## BaZr3N4 (P63/mmc)
DFT-r2SCAN results
shear modulus μ: 124 GPa
modulus of elasticity: 305 GPa
negative ratio of transverse to axial strain: 0.23
density: 7.01 g/cm^3
inverse volume compressibility: 190 GPa
A^U: 0.06

## SrAl2S4 (Fddd, #70), S self-interstitial
r2SCAN with HSE06 band edges results
(+2/+1) CTL above the VBM: 0.56 eV
(+2/+1) CTL below the CBM: 4.25 eV
(+1/0) CTL above the VBM: 0.73 eV
(+1/0) CTL below the CBM: 4.08 eV
(0/-2) CTL above the VBM: 2.60 eV
(0/-2) CTL below the CBM: 2.22 eV

## BaGeB2Se6 (P1, #1)
DFT-r2SCAN results
occupation n_4p per Se atom: 4.4
VBM-referenced center of mass of the occupied Se 4p partial DOS: -2.48 eV

## EuSbBS4 (Pnma)
DFT-r2SCAN results
ΔE_hull: 4 meV/atom
E_coh per atom: 4.26 eV per atom
density: 4.21 g/cm^3
ΔHf (incl. SOC): -1.005 eV per atom

## K2LiAlH6 (R-3m, #166), Si substitutional on Al, Wyckoff position 3b at (0, 0, 0.5)
r2SCAN with HSE06 band edges results
(+1/0) CTL above the VBM: 3.59 eV
(+1/0) CTL below the CBM: 0.10 eV

## Na2AgUCl8 (P2/m, #10)
r2SCAN+U results
occupation n_4d per Ag atom: 9.8
VBM-referenced center of mass of the occupied Ag 4d partial DOS: -1.77 eV
occupation n_6d per U atom: 2.4
occupation n_5f per U atom: 2.6
VBM-referenced center of mass of the occupied U 5f partial DOS: -2.46 eV
occupation n_3p per Cl atom: 5.4

## ScMn6Ga6 (Imm2, #44)
DFT-r2SCAN results
mean Bader effective charge QB of Sc: 1.56 e
mean Bader effective charge QB of Mn: 0.14 e
mean Bader effective charge QB of Ga: -0.40 e

## Ba2YMn2F11 (P32, #145)
r2SCAN+U results
ΔE_hull: 62 meV/atom
density: 4.73 g/cm^3